Calculated properties

With r²SCAN, we obtain for TbNiC2 (Amm2) a phonon-limited resistivity at 300 K along the best direction of 37.08 μΩ cm.